According to r²SCAN, SrPt3Al9 (#155) has an electron count per formula unit in the interstitial region of 0.60.
At the r²SCAN level, La4YN4 (#12) shows an electron count per formula unit in the interstitial region of 0.18.